Formula  Space group  Functional  Near-Fermi-level density of states (DOS, window half-width ≈ 0.2 eV) [states/eV per atom]
NbNi6V  P-6m2, hexagonal  HSE  0.321